{"formula": "C23H18Ag2N12", "sg": "#1", "xc": "r2SCAN+rVV10", "elastic tensor component C11 [GPa]": 16.0, "elastic tensor component C12 [GPa]": 13.8, "elastic tensor component C13 [GPa]": 10.2, "elastic tensor component C22 [GPa]": 32.2, "elastic tensor component C23 [GPa]": 9.0, "elastic tensor component C33 [GPa]": 17.6}
{"formula": "Pd4Hf3As4", "sg": "#6", "xc": "DFT (r2SCAN)", "elastic tensor component C11 [GPa]": 177, "elastic tensor component C12 [GPa]": 106, "elastic tensor component C13 [GPa]": 91.0, "elastic tensor component C22 [GPa]": 201, "elastic tensor component C23 [GPa]": 114, "elastic tensor component C33 [GPa]": 247}